Computed values

We ran PBE0 on MgZnSn2P3Sb (P1) and found that its calculated smallest direct gap is 1.878 eV.

We ran r2SCAN on the strontium manganese aluminum sulfide Sr2MnAlS5 (P1, #1) and found that its C24 is 0.0 GPa, its C25 is 4.2 GPa, its C26 is 0.0 GPa, its C34 is 0.0 GPa, its C35 is -1.5 GPa and its C36 is 0.0 GPa.

When CaCu6Sn6 intermetallic (Immm, #71) is calculated with r2SCAN, the unscreened Drude plasma frequency ħω_p is 4.90 eV, the minimum Drude plasma frequency over polarization directions is 3.94 eV, the energy of the lowest plasmon mode is 13.84 eV, the −Re(ε)/Im(ε) at a wavelength of 633 nm is 0.53, the solar-weighted absorptance of an optically thick sample is 28 % and the T_lum (film thickness 10 nm) is 15 %.

We ran r2SCAN on Mg3Au7 (C2/m) and found that its interband contribution to ε_2 at 0.5 eV is 126, its interband contribution to ε_2 at 0.75 eV is 60, its interband contribution to ε_2 at 1 eV is 31, its interband contribution to ε_2 at 1.25 eV is 17, its interband contribution to ε_2 at 1.5 eV is 12 and its interband contribution to ε_2 at 2 eV is 9.9.

When AgCoRuF6 (P-31c) is calculated with r2SCAN+U, the electron DOS mass m_de is 11 m0, the conduction band effective density of states N_c at 300 K is 8.8e+20 per cm³, the ΔE to next CB (same spin) is 1.33 eV, the hole mass is 22 m0, the effective hole mass for density of states calculations is 20 m0 and the effective density of states in the valence band at 300 K is 2.2e+21 per cm³.

We ran r2SCAN on CaMgCu2 intermetallic (R-3m, #166) (remark: metallic, and in good metals electrons carry most of the heat) and found that its ratio of bulk to shear moduli (K/G) is 2.32, its longitudinal wave velocity is 4.27 km s⁻¹, its transverse wave speed c_T is 2.23 km s⁻¹, its mean sound velocity v_m is 2.49 km s⁻¹, its Θ_D is 270 K and its κ_min is 0.64 W/mK.

When the magnesium nickel phosphide MgNi7P2 (I4/mmm, #139) is calculated with r2SCAN, the interband contribution to ε_2 at 0.5 eV is 53, the interband contribution to ε_2 at 0.75 eV is 38, the interband contribution to ε_2 at 1 eV is 42, the interband contribution to ε_2 at 1.25 eV is 37, the interband contribution to ε_2 at 1.5 eV is 31 and the interband contribution to ε_2 at 2 eV is 20.

When Nd4FeOS6 (P63mc) is calculated with r2SCAN, the n(Nd 5d) per atom summed over filled states is 1.5, the centre of gravity of the occupied Nd 5d states with respect to the top of the valence band is -3.25 eV, the n(Fe 3d) per atom summed over filled states is 6.3, the centre of gravity of the occupied Fe 3d states with respect to the top of the valence band is -3.12 eV, the n(O 2p) per atom summed over filled states is 4.8 and the centre of gravity of the occupied O 2p states with respect to the top of the valence band is -4.04 eV.

We ran optB86b-vdW on Cd2Sn2AsP2Sb (C2, #5) (remark: doubtful: it includes the strain energy of another functional's geometry) and found that its enthalpy of formation is -0.03 eV atom⁻¹.

We ran HSE06 on RbCaCeCl6 (P-31c) and found that its maximum absolute local magnetic moment on Ce (atomic-sphere integration) is 0.98 μ_B.

We ran r2SCAN on Y2Pd3Al5 intermetallic (Ibam, #72) and found that its optical absorption per unit volume of a small spherical particle in water between 400 and 700 nm is 19 μm²/μm³ and its optical absorption per unit volume of a small spherical particle in water between 700 and 1350 nm is 5.7 μm²/μm³.

When selenium-site fluorine in Cu2CdSnSe2S2 (Fmm2, #42) (in the growth regime where the defect forms most readily) is calculated with r2SCAN with HSE06 band edges (remark: further charges may be stable), the defect formation energy at mid-gap is 0.99 eV.

We ran r2SCAN+rVV10 on Ti2AsTe2 (R-3m, #166) and found that its average Bader charge of Ti is 1.46 e, its average Bader charge of As is -1.54 e and its average Bader charge of Te is -0.69 e.

We ran r2SCAN on HfZr4 intermetallic (Immm, #71) ((010)-plane biaxial strain: -2%) and found that its lowest zone-center optical phonon frequency (negative if imaginary) is 66.53 1/cm.

We ran HSE06 on Re on Hf's site in amorphous HfO2 (mean over sites) (remark: this method missed its lab check; a learned potential made the glass) and found that its vertical (Franck–Condon) +3 → +2 transition level above the VBM is 2.33 eV, its E_CBM − ε_vert(+3→+2) is 3.29 eV, its vertical (Franck–Condon) +2 → +3 transition level above the VBM is 0.34 eV, its E_CBM − ε_vert(+2→+3) is 5.27 eV, its vertical (Franck–Condon) +2 → +1 transition level above the VBM is 2.96 eV and its E_CBM − ε_vert(+2→+1) is 2.66 eV.

When the copper magnesium zinc sulfide CuMgZn2S4 (I-42m, #121) is calculated with r2SCAN, the density of states at the Fermi level is 0.64 per eV per atom.